Q: What does r2SCAN meta-GGA give for PbSeS (Ima2, orthorhombic) (remark: doubtful: the cell and its end members may not have kept one structure)?
A: The mixing energy relative to PbSe2 and PbS2 in the I4/mcm structure is 14.23 meV atom⁻¹.